{"compound": "barium antimonide Ba2Sb", "space_group": "I4/mmm, #139", "system": "(101)-oriented surface, top layer Ba, then Ba and Sb and, on the other side, top layer Ba, then Sb", "method": "r2SCAN+rVV10", "mean surface energy [J/m²]": 0.53, "mean tensile surface stress averaged over directions [N/m]": 0.7}